DFT results

PBEsol run on Y6LuScO2 (Fm-3m) finished: unit-cell volume (40 atoms) = 896.3 Å³
rev-vdW-DF2 run on SnZnSSe (P-6m2) finished: unit-cell volume (8 atoms) = 238.0 Å³
LDA run on LiRhGa2 (Fm-3m) finished: unit-cell volume = 210.1 Å³, number of formula units Z = 4, volume per atom = 13.13 Å³
r²SCAN+rVV10 run on ordered Sn0.5Ge0.5Se (Pmc2_1) finished: unit-cell volume (8 atoms) = 202.8 Å³
r2SCAN run on Au8ZnGa2 (P-1) finished: unit-cell volume (Z = 1) = 191.2 Å³
HSE06 run on TaP (I41md) finished: unit-cell volume (Z = 4) = 124.2 Å³
r2SCAN run on CoNiCuAl3 (Amm2) finished: unit-cell volume (12 atoms) = 143.0 Å³, volume per atom = 11.92 Å³
HSE06 run on Ba2ZnWO6 (Fm-3m) finished: unit-cell volume (Z = 4) = 536.0 Å³
HSE06 run on Sc3AsTe3 (I4_132) finished: unit-cell volume (56 atoms) = 1501 Å³
PBE+D3(BJ) run on AlGa3Te2Se2 (Cm) finished: unit-cell volume = 868.9 Å³, number of formula units Z = 4
PBE run on CdZn2Te3 (P3m1) finished: unit-cell volume = 188.8 Å³, number of formula units Z = 1
r2SCAN run on CsRb4Tl3Sn8O12 (R3) finished: unit-cell volume (hexagonal axes, 84 atoms) = 2053 Å³
CHGNet 0.3.0+D3(BJ) (machine-learned potential) run on Sn2PtS3Se3 (P3m1) (remark: doubtful: it relaxed to a cell whose proportions differ from the given one's by over 8%) finished: unit-cell volume = 193.2 Å³, number of atoms in the cell = 9
CHGNet 0.3.0 (machine-learned potential) run on InCrFBr2 (P4/mmm) finished: unit-cell volume = 127.9 Å³, number of atoms in the cell = 5
HISS run on CsNaPdO2 (C2/m) finished: unit-cell volume (20 atoms) = 384.9 Å³
r²SCAN+rVV10 run on RuNi4Ga5 (P4/mmm) finished: unit-cell volume (10 atoms) = 121.6 Å³
HISS run on CuCo5 (P-62m) finished: unit-cell volume (Z = 1) = 76.51 Å³
SevenNet-l3i5 (machine-learned potential) run on MgZn3SeSTe2 (C2) finished: unit-cell volume (32 atoms) = 848.3 Å³
r²SCAN+U run on Rb2PtNp3O12 (R-3m) finished: unit-cell volume (hexagonal axes, 54 atoms) = 936.9 Å³, volume per atom = 17.35 Å³
vdW-DF-cx run on monoclinic KLuW2O8 finished: unit-cell volume (48 atoms) = 613.9 Å³
PBEsol run on NbPt2Al3 (P4/mmm) finished: unit-cell volume = 89.97 Å³, number of formula units Z = 1
PBEsol run on Si5GeP8 (Cc) finished: unit-cell volume = 1127 Å³, number of formula units Z = 4, volume per atom = 20.12 Å³
PBEsol run on LuTaC2 (R-3m) finished: unit-cell volume (hexagonal axes, 12 atoms) = 145.8 Å³
SevenNet-0 (machine-learned potential) run on SbInF6 (R-3) (remark: doubtful: it relaxed to a cell whose proportions differ from the given one's by over 8%) finished: unit-cell volume (hexagonal axes, 24 atoms) = 450.0 Å³, volume per atom = 18.75 Å³
PBEsol run on RuCuAl4 (P4/mmm) finished: unit-cell volume = 98.35 Å³, number of formula units Z = 1, volume per atom = 16.39 Å³
PBE run on Ca3SbVO7 (I4mm) finished: unit-cell volume = 313.5 Å³, number of atoms in the cell = 24
PBEsol run on FeCo4Sn5 (P4/mmm) finished: unit-cell volume = 149.8 Å³, number of atoms in the cell = 10
HSE12s+SOC run on Co2SnGe2 (P-3m1) finished: unit-cell volume = 74.34 Å³, number of formula units Z = 1, volume per atom = 14.87 Å³
PBEsol run on CdSnN2 (I-42d) finished: unit-cell volume (Z = 4) = 248.2 Å³
r2SCAN run on ZnGaSnBi3 (Imm2) finished: unit-cell volume = 407.2 Å³, number of formula units Z = 2
PBE run on zinc-blende GaAs (F-43m) finished: unit-cell volume = 189.9 Å³, number of formula units Z = 4, volume per atom = 23.74 Å³
r2SCAN run on TaPdZn2 (P4/mmm) finished: unit-cell volume = 59.40 Å³, number of atoms in the cell = 4